Simulation summary

compound, space group, functional, remark, result
Ag2V3TeS6, Amm2, r2SCAN, -, Bader volume averaged over Ag sites 20.2 Å3; Bader volume averaged over V sites 9.1 Å3; Bader volume averaged over Te sites 29.0 Å3; Bader volume averaged over S sites 19.8 Å3
Cd3HgS2Te2, R3m, Stillinger-Weber (force field), -, minimum optical phonon frequency ω_min at the Γ point (imaginary modes negative) 37.69 1/cm
BaAu11Si, C2/m, r2SCAN, -, mean imaginary part of the interband dielectric function from 800 to 2500 nm 52
Sr3AlO4F, I4/mcm, HSE06, -, formation energy per atom -3.15 eV atom⁻¹
Y2AgAuTe, P-6m2, TM, -, average volume per atom 25.9 Å³ per atom
"film of Hf5Si3 on Si(110), with interfacial Ba", -, r²SCAN with HSE06 band edges, this method failed its lab check, Schottky barrier Φ_n 0.35 eV; Schottky barrier Φ_p 0.77 eV
Ho2MgGe2, P4/mbm, r2SCAN, -, ħω_p 2.71 eV; rms Fermi velocity ⟨v_F²⟩^(1/2) 5.05 ×10⁵ m/s; λ × ρ_0 35.1 ×10⁻¹⁶ Ω m²; minimum plasma energy ħω_p 2.37 eV; largest principal plasma frequency 3.29 eV; resistivity–mean free path product along the best axis 23.6 ×10⁻¹⁶ Ω m²
TiNi6Al5, Immm, r2SCAN, -, average partial charge on titanium by Bader partitioning 1.42 e; average partial charge on nickel by Bader partitioning -1.72 e; average partial charge on aluminum by Bader partitioning 1.78 e